Calculated properties

Within PET-OMat-S (machine-learned potential), Sn$_{2}$HfGeN$_{4}$ [No. 8] is found to have a cell volume of 254.0 Å³ and a number of atoms in the cell of 16. Hf$_{4}$VRuN$_{4}$ [No. 8] was studied in DFT-r2SCAN, where its cell volume (Z = 2) equals 249.2 Å³.